Ni63Ir28P9 metallic glass | DFT-r2SCAN (remark: a learned potential made the glass; some cells are partly ordered) | S_vib at T = 300 K 3.90 k_B per atom | phonon zero-point energy 34.5 meV/atom